DFT results

DFT-HSE06 gives intermetallic CoNiHg₂ (P4/mmm) (remark: not the ground state; doubtful) a unit-cell volume of 64.86 Å³, a number of atoms in the cell of 4 and a volume per atom of 16.22 Å³.
r2SCAN+rVV10 predicts that Ba₂SrSn₂Sb₄ (barium strontium tin antimonide) (C2/m) has a volume of the unit cell of 634.7 Å³, a number of formula units Z of 2 and a volume per atom of 35.26 Å³.
PET-OMat-S (machine-learned potential) predicts that intermetallic CrNi₄ (I4/m) has a unit cell volume (10 atoms) of 107.9 Å³.
DFT-PBEsol gives Rb₃Cd₂Cl₇ (rubidium cadmium chloride) (I4/mmm) a cell volume V of 703.5 Å³ and a number of atoms in the cell of 24.
DFT-r2SCAN gives intermetallic ScMnPt₂ (P4/mmm) a cell volume V (4 atoms) of 63.72 Å³.
r2SCAN+rVV10 predicts that intermetallic Zr₂Ta (P3m1) has a unit-cell volume of 253.0 Å³ and a number of formula units Z of 4.
DFT-PBEsol gives intermetallic TaCu₂Co₃Al₃ (Amm2) a unit cell volume (18 atoms) of 228.0 Å³.
DFT-r2SCAN gives Y₇Au₂S₂ (yttrium gold sulfide) (Imm2) a unit cell volume (22 atoms) of 555.5 Å³.